First-principles data

TiNbRh$_4$ (space group F$\bar{4}$3m, No. 216) was studied in revPBE, where its unit cell volume (Z = 4) equals 381.1 Å³.

Ba$_2$V$_2$Te$_2$O$_{11}$ (space group P2$_1$/m, No. 11) was studied in r2SCANh, where its cell volume equals 552.8 Å³ and its number of formula units Z equals 2.

Pb2Ge3 (space group R3m) was studied in DFT (PBEsol), where its volume of the conventional unit cell (hexagonal axes, Z = 6) equals 895.3 Å³ and its volume per atom equals 29.84 Å³.

rock-salt SrO (space group Fm-3m) was studied in rVV10, where its unit cell volume equals 140.0 Å³ and its number of formula units Z equals 4.

Ir$_4$SnSb$_3$ (space group R3, No. 146) was studied in DFT (r2SCAN), where its volume of the conventional unit cell (hexagonal axes, Z = 3) equals 448.3 Å³ and its volume per atom equals 18.68 Å³.

Sc$_2$Pd$_2$Pt$_2$Zn$_3$ (space group Cm, No. 8) was studied in PET-OMat-S (machine-learned potential), where its cell volume (Z = 2) equals 287.4 Å³.

Within DFT (r2SCAN), HfTi$_2$Re (space group Immm, No. 71) is found to have a unit-cell volume of 140.6 Å³ and a number of atoms in the cell of 8.

AgInBi (space group F$\bar{4}$3m, No. 216) was studied in r2SCAN+rVV10, where its cell volume equals 316.3 Å³ and its number of atoms in the cell equals 12.

alpha-quartz germanium dioxide was studied in rigid-ion Morse (force field), where its unit cell volume equals 149.6 Å³, its number of formula units Z equals 3 and its volume per atom equals 16.62 Å³.

ScSbO$_3$ (space group R3m, No. 160) was studied in DFT (PBEsol), where its cell volume (hexagonal axes, 15 atoms) equals 217.4 Å³ and its volume per atom equals 14.50 Å³.

CrRu$_4$Ga$_2$Al (space group R$\bar{3}$m, No. 166) was studied in DFT (r2SCAN), where its cell volume V (hexagonal axes) equals 321.6 Å³ and its number of atoms in the cell equals 24.

Within DFT (r2SCAN), Na$_4$In$_2$PSb (space group Amm2, No. 38) is found to have a volume of the unit cell of 418.5 Å³ and a number of formula units Z of 2.

Within r2SCAN+rVV10, TiNbTe$_4$ (space group P3m1, No. 156) is found to have a cell volume V of 168.0 Å³ and a number of atoms in the cell of 6.

TaB (space group Fm-3m) was studied in optB88-vdW, where its conventional cell volume (8 atoms) equals 96.91 Å³.

Within DFT (r2SCAN), FeS (space group P63mc) is found to have a cell volume V of 237.3 Å³ and a number of atoms in the cell of 16.

Within DFT (PBEsol), Sn$_2$HfGeAs$_4$ (space group Cm, No. 8) is found to have a volume of the unit cell (16 atoms) of 447.7 Å³.